diruthenium phosphide (No. 62) was studied in DFT-r2SCAN, where its elastic shear modulus equals 73.3 GPa, its elastic modulus equals 201 GPa, its Poisson ratio (ν) equals 0.37, its ρ_calc equals 9.82 g/cc, its bulk modulus under hydrostatic loading equals 252 GPa and its universal anisotropy factor AU equals 2.5. In the lab, it shows a density of 9.855 g/cm³ (x-ray).

Within DFT-r2SCAN, MoP (P-6m2) is found to have an elastic shear modulus of 146 GPa and an elastic modulus of 363 GPa.

Within DFT-r2SCAN, Zr₆NiSn₂H₁₀ (No. 190) is found to have an elastic shear modulus of 56.1 GPa, an elastic modulus of 147 GPa, a Poisson ratio (ν) of 0.31, a ρ_calc of 6.75 g/cc, a bulk modulus under hydrostatic loading of 128 GPa and a universal anisotropy factor AU of 0.02.

La2Cu3AlGe4 (P-4m2) was studied in DFT-r2SCAN, where its elastic shear modulus equals 49.7 GPa, its elastic modulus equals 127 GPa, its Poisson ratio (ν) equals 0.28, its ρ_calc equals 7.02 g/cc, its bulk modulus under hydrostatic loading equals 96.0 GPa and its universal anisotropy factor AU equals 0.03.

Within DFT-r2SCAN, KAuSn (No. 12) is found to have an elastic shear modulus of 13 GPa and an elastic modulus of 33 GPa.

Pb2O(CO3) (P212121) was studied in DFT-r2SCAN, where its elastic shear modulus equals 15.8 GPa, its elastic modulus equals 38.4 GPa, its Poisson ratio (ν) equals 0.21, its ρ_calc equals 7.23 g/cc, its bulk modulus under hydrostatic loading equals 16.5 GPa and its universal anisotropy factor AU equals 1.5.

NaHfTi2N4 (P3m1) was studied in DFT-r2SCAN, where its elastic shear modulus equals 52.2 GPa and its elastic modulus equals 142 GPa.

Within r2SCAN+rVV10, Cu₃AlTe₄ (No. 121) is found to have an elastic shear modulus of 13.9 GPa, an elastic modulus of 38.7 GPa, a Poisson ratio (ν) of 0.40, a ρ_calc of 5.86 g/cc, a bulk modulus under hydrostatic loading of 61.6 GPa and a universal anisotropy factor AU of 1.4.

Ga3Cl7 (Pna21) was studied in r2SCAN+rVV10, where its elastic shear modulus equals 5.6 GPa, its elastic modulus equals 14.6 GPa, its Poisson ratio (ν) equals 0.29, its ρ_calc equals 2.88 g/cc, its bulk modulus under hydrostatic loading equals 11.7 GPa and its universal anisotropy factor AU equals 1.4. As measured, it has a density of 2.74 g/cm³.

CaMn3N3 (P21/m) was studied in DFT-r2SCAN, where its elastic shear modulus equals 75.9 GPa, its elastic modulus equals 183 GPa, its Poisson ratio (ν) equals 0.20, its ρ_calc equals 5.06 g/cc, its bulk modulus under hydrostatic loading equals 102 GPa and its universal anisotropy factor AU equals 0.15.

ScZr₂Rh₃ (No. 123) was studied in DFT-r2SCAN, where its elastic shear modulus equals 26.5 GPa, its elastic modulus equals 75.4 GPa, its Poisson ratio (ν) equals 0.42, its ρ_calc equals 8.56 g/cc, its bulk modulus under hydrostatic loading equals 160 GPa and its universal anisotropy factor AU equals 3.2.

Within DFT-r2SCAN, TiZn (No. 123) is found to have an elastic shear modulus of 66.1 GPa, an elastic modulus of 167 GPa, a Poisson ratio (ν) of 0.26, a ρ_calc of 6.12 g/cc, a bulk modulus under hydrostatic loading of 115 GPa and a universal anisotropy factor AU of 1.5.

CaIn₂Te₄ (No. 66) was studied in r2SCAN+rVV10, where its elastic shear modulus equals 13.6 GPa, its elastic modulus equals 35.4 GPa, its Poisson ratio (ν) equals 0.30, its ρ_calc equals 5.46 g/cc, its bulk modulus under hydrostatic loading equals 28.8 GPa and its universal anisotropy factor AU equals 2.3.

CoSc₂TiO₆ (No. 146) was studied in r2SCAN+U, where its elastic shear modulus equals 75.5 GPa, its elastic modulus equals 199 GPa, its Poisson ratio (ν) equals 0.32, its ρ_calc equals 4.41 g/cc, its bulk modulus under hydrostatic loading equals 178 GPa and its universal anisotropy factor AU equals 0.24.

fergusonite lanthanum niobate was studied in DFT-r2SCAN, where its elastic shear modulus equals 39 GPa and its elastic modulus equals 104 GPa.

Within r2SCAN+rVV10, Pb₂Bi₂Te₂Se₃ (No. 164) is found to have an elastic shear modulus of 21 GPa and an elastic modulus of 53 GPa.